[HSE06] BaAl4O7 (Pmn21, #31), K_Ba (remark: further charges may be stable): transition level above valence band (0/-1) = 0.75 eV, transition level below conduction band (0/-1) = 5.31 eV
[HSE06] SbAsTeSe2 (R3m), F on Te's site: transition level above valence band (+1/0) = 0.48 eV, transition level below conduction band (+1/0) = 0.00 eV
[r²SCAN with HSE06 band edges] wolframite InNbO4, Cl_O, Wyckoff site 4g, x = 0.24, y = 0.12, z = 0.6: transition level above valence band (+1/0) = 3.91 eV
[HSE06] MgGeTe2 (R-3m), Mg vacancy: transition level above valence band (0/-1) = 0.00 eV, transition level below conduction band (0/-1) = 0.63 eV, transition level above valence band (-1/-2) = 0.00 eV, transition level below conduction band (-1/-2) = 0.63 eV
[r²SCAN with HSE06 band edges] ZnAs2 (P21/c), C on As's site, site 4e at 0.07 0.74 0.89: transition level above valence band (0/-1) = 0.07 eV, transition level below conduction band (0/-1) = 0.84 eV
[r²SCAN+rVV10 with HSE06 band edges] BaS3 (P-421m, #113), P_S, Wyckoff 2c, x = 0, y = 0.5, z = 0.21: transition level above valence band (+1/0) = 0.62 eV, transition level below conduction band (+1/0) = 1.85 eV, transition level above valence band (0/-1) = 1.05 eV, transition level below conduction band (0/-1) = 1.42 eV
[HSE06] NaVO2F2 (P21), V on Na's site: transition level above valence band (+4/+3) = 0.64 eV, transition level below conduction band (+4/+3) = 3.22 eV, transition level above valence band (+3/+2) = 2.14 eV, transition level below conduction band (+3/+2) = 1.72 eV
[HSE06] CaBr2·6H2O (P321, #150), Cl_O, Wyckoff position 3e at (0.3, 0, 0): transition level above valence band (+1/-1) = 2.13 eV, transition level below conduction band (+1/-1) = 3.24 eV
[r²SCAN with HSE06 band edges] Cd5OS4 (I-4m2), S vacancy, site 4f at 0 0.5 0.05 (remark: further charges may be stable): transition level above valence band (+2/0) = 1.28 eV, transition level below conduction band (+2/0) = 0.46 eV
[DD-RSH-CAM] Ca4Nb2O9 (P21/c, #14), V_O, Wyckoff position 4e at (0.15, 0.67, 0.6) (remark: further charges may be stable; By its imaginary polar vibration the perfect crystal would distort at 0 K, and these numbers are for the undistorted form): transition level above valence band (+2/+1) = 4.74 eV, transition level below conduction band (+2/+1) = 1.12 eV
[r2SCAN] amorphous Si2N2O, Cl on N's site, mean over sites (remark: the same calculation in HSE06 failed its lab check in oxides; a learned potential made the glass): transition level above valence band (+2/+1) = 1.39 eV, transition level above valence band (+1/0) = 1.23 eV, transition level above valence band (+2/0) = 1.31 eV
[DD-RSH-CAM] NaTa3O8 (Ibam, #72), Na_i: transition level above valence band (+1/0) = 5.21 eV, transition level below conduction band (+1/0) = 0.01 eV
[HSE06] AgNiSbS3 (P212121, #19), Ni_Ag: transition level above valence band (+1/0) = 0.89 eV, transition level below conduction band (+1/0) = 0.83 eV
[HSE06] LaSiBO5 (P31), Ge on B's site: transition level above valence band (+1/-1) = 3.71 eV, transition level below conduction band (+1/-1) = 3.46 eV
[r²SCAN with HSE06 band edges] orthorhombic Cu2ZnSiS4, V_Cu: transition level above valence band (0/-1) = 0.16 eV, transition level below conduction band (0/-1) = 2.51 eV
[r²SCAN with HSE06 band edges] CdZnSi2P4 (I-4, #82), Nd_Cd (remark: 4f levels left out): transition level above valence band (+1/0) = 1.85 eV, transition level below conduction band (+1/0) = 0.28 eV, transition level above valence band (0/-1) = 2.12 eV, transition level below conduction band (0/-1) = 0.01 eV